Simulation summary

| Formula | Symmetry | Method | Result |
|---|---|---|---|
| B2 RuHf | Pm-3m | revPBE | unit cell volume (2 atoms) 34.75 Å³ |
| MgLaCuGa2 | I-4m2 | DFT-PBEsol | unit cell volume (Z = 2) 198.7 Å³ |
| SrCaLaTaO₆ | Cm | SevenNet-0 (machine-learned potential) | unit cell volume (Z = 2) 300.6 Å³ |
| Fe₂O₂(CO₃) | Amm2 | DFT-PBE | unit cell volume (16 atoms) 246.7 Å³; volume per atom 15.42 Å³ |